According to HSE06, Fe2RuIr8 [C2/m] (remark: not the ground state) has a total magnetic moment of 6.47 μB per formula unit.
At the r2SCAN level, Ta24VW7 [Fmmm] (remark: the magnetic order is undecided) shows a total magnetic moment per formula unit of 1.30 μB.
At the r2SCAN level, Ga2 U1 [P6/mmm] shows a net magnetic moment of 0.00 μB per formula unit.
According to PBE, Ni3Al7 [Im-3m] has a magnetic moment of 0.00 μB per formula unit.
At the r2SCAN level, Ag1 C2 Mn6 Zn1 [Fm-3m] shows a net magnetic moment of 20.38 μB per formula unit.
According to r²SCAN+rVV10, As2 Ca4 S1 [Fd-3m] has a net moment of 0.00 μB/formula unit.
According to SCAN, Li8 O6 V1 [R-3] has a magnetic moment per formula unit of 1.00 μB.
According to MS2, Ta4CrW3N8 [P3m1] (remark: another spin order may be lower) has a net moment of 2.45 μB/formula unit.
At the r2SCAN level, BeV4N5 [R3m] (remark: the magnetic order is undecided) shows a net magnetic moment per formula unit of 0.77 μB.
According to r2SCAN, Be13 C5 N2 [Amm2] has a net moment of 0.00 μB per formula unit.
According to HSEsol, Co3 Ni3 Pt1 [P63/m] has a net moment of 8.83 μB/formula unit.
According to rVV10, Hf1 S8 V2 Zr1 [C2/m] (remark: another spin order may be lower) has a magnetic moment of 2.01 μB per formula unit.
At the r²SCAN+rVV10 level, Ag2VO2(PO4) (SVPO) [C2/m] shows a total spin moment of 0.00 μB/formula unit.
According to revTPSS, Fe2 Ge3 [P-4c2] has a magnetic moment of 0.00 μB/formula unit.
At the r²SCANh level, magnetoplumbite-type SrM (remark: the magnetic order is undecided) shows a magnetic moment per formula unit of 20.00 μB.
According to r2SCAN, Ga2 Hf2 Nb1 Ti1 [P-3m1] has a net moment of 0.00 μB/formula unit.
At the r2SCAN level, Mn3 Ni1 [I4/mmm] shows a net magnetic moment per formula unit of 4.70 μB.
According to r²SCAN+rVV10, TiSiOF6 [R3m] has a net magnetic moment of 0.00 μB/formula unit.
At the r2SCAN level, Ca1 Co1 Ga4 Pt2 [R-3m] (remark: another spin order may be lower) shows a total spin moment of 1.20 μB per formula unit.
According to r²SCAN+rVV10, Be3 Cs1 I5 Se1 [C2] has a magnetic moment of 0.00 μB per formula unit.
At the r2SCAN level, Mo1 Rh2 Tc1 [P4/mmm] shows a total spin moment of 0.46 μB/formula unit.
At the r2SCAN level, Ba3 O7 Tc2 [I4/mmm] shows a total magnetic moment per formula unit of 0.00 μB.
At the r²SCAN+U level, Ba1 Cu2 O3 [P41212] shows a magnetic moment of 0.00 μB/formula unit.
According to LDA, S2 Se2 V1 Zr1 [Pm] (remark: another spin order may be lower) has a magnetic moment of 1.01 μB per formula unit.